K2NaAuO (space group P4/mmm) was studied in MACE-MPA-0 (machine-learned potential), where its conventional cell volume (Z = 1) equals 132.4 Å³. Mo$_{2}$RuNiSi$_{2}$ (space group R3m) was studied in PBEsol, where its conventional cell volume (hexagonal axes) equals 270.7 Å³ and its number of formula units Z equals 3. Fe$_{2}$TiO$_{4}$ (space group C2/m) was studied in r2SCAN+U, where its conventional cell volume equals 311.6 Å³ and its number of atoms in the cell equals 28. InTiSBr$_{5}$ (space group P-1) was studied in r2SCAN+rVV10, where its conventional cell volume equals 455.4 Å³ and its number of formula units Z equals 2. Within SevenNet-0 (machine-learned potential), VPd$_{2}$Au (space group P4/mmm) is found to have a conventional cell volume of 61.53 Å³ and a number of formula units Z of 1. Cs4InNbBr12 (space group R-3m) was studied in PBE, where its conventional cell volume (hexagonal axes, Z = 3) equals 2174 Å³ and its volume per atom equals 40.27 Å³. BaErF5 (space group C2/c) was studied in r2SCAN, where its conventional cell volume (Z = 4) equals 409.9 Å³. Within r2SCAN, Ga$_{5}$B$_{3}$N$_{6}$As$_{2}$ (space group P3m1) is found to have a conventional cell volume (Z = 1) of 188.9 Å³. La$_{6}$As$_{2}$PSb$_{3}$ (space group C2/m) was studied in PBEsol, where its conventional cell volume equals 734.5 Å³, its number of atoms in the cell equals 24 and its volume per atom equals 30.60 Å³. Within r2SCAN, V15Nb (space group Cmmm) is found to have a conventional cell volume of 435.4 Å³ and a number of atoms in the cell of 32. Within r2SCAN+rVV10, Co$_{2}$SiSe$_{3}$ (space group P2$_{1}$) is found to have a conventional cell volume of 184.2 Å³ and a number of formula units Z of 2. CaMg30TiO32 (space group P4/mmm) was studied in r2SCAN+U, where its conventional cell volume (Z = 1) equals 608.6 Å³ and its volume per atom equals 9.510 Å³. Within PBEsol, SrMg3Tl (space group P4/nmm) is found to have a conventional cell volume of 270.4 Å³ and a number of formula units Z of 2. CaTeO$_{4}$ (space group P2/c) was studied in r2SCAN, where its conventional cell volume (Z = 2) equals 157.8 Å³. Within PET-OMat-S (machine-learned potential), Co3PtPdNi7 (space group Fmmm) is found to have a conventional cell volume (96 atoms) of 1119 Å³. Within PBE, cubic Li$_{3}$Sb is found to have a conventional cell volume (Z = 4) of 281.1 Å³.